Crystal, Symmetry, Method, Result
MgHg2ZnO4, No. 8, PBEsol+D3(BJ), conventional cell volume 224.8 Å³; number of formula units Z 2
Ba2CrSbSO5, No. 107, OFR2, unit cell volume 292.1 Å³; number of atoms in the cell 20; volume per atom 14.61 Å³
W5As4, I4/m, DFT (r2SCAN), unit cell volume 304.9 Å³; number of formula units Z 2
LaPS4, P21/m, r²SCAN+rVV10, unit cell volume (12 atoms) 296.6 Å³
K2Cu, P6/mmm, rMS-RPBEl, cell volume (3 atoms) 123.9 Å³
MnNpF6, I4/m, r²SCAN+U, volume of the conventional unit cell 307.0 Å³; number of formula units Z 2; volume per atom 19.19 Å³
monoclinic ZrO2, -, MACE-MPA-0 (machine-learned potential), unit cell volume 147.7 Å³; number of formula units Z 4
TiIrRhIn, No. 119, DFT-PBEsol, unit-cell volume (8 atoms) 122.7 Å³
RbHgGaF6, No. 149, HISS+SOC, cell volume (Z = 1) 165.0 Å³
ε-CoSi, -, PET-OMat-S (machine-learned potential), volume of the conventional unit cell 86.88 Å³; number of atoms in the cell 8
Sc4FeZn3, P4/mmm, DFT (r2SCAN), unit cell volume 144.4 Å³; number of atoms in the cell 8
CaAl2TaN4, No. 164, r²SCAN+rVV10, unit cell volume 91.04 Å³; number of atoms in the cell 8; volume per atom 11.38 Å³